Formula; Symmetry; Case; measured; Method; Remark; Result
La₂CoCrO₆; R3̄; -; -; BEEF-vdW; -; computed bandgap 0.36 eV
Na₃BiO(OH)₄·2H₂O; P1̄; -; -; r2SCAN+rVV10; -; "elastic stiffness C45 4.1 GPa; elastic stiffness C46 0.4 GPa; elastic stiffness C56 -0.9 GPa"
Cu₃PSe₃S; Cm; (110) slab, terminated by half a plane of Cu, with Se, Cu and S beneath and, on the other side, terminated by half a plane of Cu, with Se beneath; -; DFT-r2SCAN; -; "γ_avg 0.33 J/m2; isotropic part of the mean tensile surface stress -0.2 N/m"
CuMn₄O₈; C2/m; -; -; DFT-HSE06; -; "largest sphere-integrated Mn moment magnitude 3.32 Bohr magnetons; largest sphere-integrated Cu moment magnitude 0.73 Bohr magnetons"
CoPt3Cu4; C2/m; -; -; SevenNet-l3i5 (machine-learned potential); -; formation energy -0.09 eV per atom
HfS₂(0001) [P3̄m1]/HfSe₃(001) [P2₁/m] heterointerface; -; -; -; r2SCAN+rVV10 with HSE06 band edges; -; "valence band step from the substrate to the film -1.20 eV; conduction band step from the substrate to the film -0.178 eV"
rutile GeO2; P42/mnm; -; bulk modulus 258 GPa (rutile, K' fixed at 7); r2SCAN+U; -; B0 252 GPa
Na4SrSi2Te6; C2; -; -; r2SCAN+SOC; -; "valence-band spin splitting 21 meV; linear spin-splitting coefficient for holes 0.17 eV Å; spin splitting ΔCB 3 meV"
PbCeAg₂Cl₈; P2/m; -; -; r2SCAN+rVV10; -; "shortest Ag–Cl bond length 2.64 angstrom; shortest Ce–Cl bond length 2.64 angstrom; shortest Pb–Cl bond length 2.78 angstrom"
Sn₆SbAs₂Te₃; C2/m; -; -; r2SCAN+rVV10; -; V/N 28.0 Å³ per atom
zincblende tin monocarbide; F4̄3m; -; -; WC; -; computed bandgap 0.77 eV
MnFeP₂; Pmc2₁; (100) slab; -; DFT-r2SCAN; -; work function φ 5.07 eV
Sc₄MgRu₂Ga; R3̄m; -; -; DFT-r2SCAN; -; "reflectivity (450 nm) 44 %; reflectivity (550 nm) 51 %; reflectivity (633 nm) 46 %; reflectivity (650 nm) 45 %"
SrMgO₄; C2; ε_biax = +0.5% in the (100) plane; -; DFT-HSE06; -; "maximum distance from O to its first-shell neighbors 1.476 angstrom; (100) out-of-plane strain -0.360 %"
Ca4Bi2O; I4/mmm; Te on Bi's site, in the growth that favours it most; -; r2SCAN+rVV10 with HSE06 band edges; -; "defect formation energy ΔHD,q (q = +1, EF = EV) -0.88 eV; defect formation energy ΔHD,q (q = 0, EF = EV) 0.54 eV"
SbAs₃Se₆; P2₁/m; Se vacancy defect, 2e site (0.98, 0.25, 0.63); -; r2SCAN+rVV10 with HSE06 band edges; further charges may be stable; "transition level ε(2+/0) measured from the VBM 0.53 eV; transition level ε(2+/0) measured down from the CBM 0.41 eV"